## Na2CuO4H4 (No. 33)
r2SCAN results
me* along a: 11 m_e
electron m* (∥ b): 12 m_e
conduction-band effective mass along c: 20 m_e

## C7H6AgF3N2O2 (No. 2)
r2SCAN+rVV10 results
electron effective mass at 14° from [01−1]: 2.4 m_e
electron effective mass at 8° from [011]: 8.2 m_e
electron effective mass perpendicular to the bc plane: 13 m_e

## Ba2K2O3 (No. 12)
r2SCAN+rVV10 results
electron effective mass at 26° from [101]: 0.37 m_e
electron m* (∥ b): 0.77 m_e
electron effective mass at 10° from [10−1]: 0.80 m_e

## Cs3SiS3 (No. 12)
r2SCAN+rVV10 results
electron effective mass at 5° from [10−1]: 0.52 m_e
electron m* (∥ b): 0.60 m_e
electron effective mass at 10° from [101]: 4.1 m_e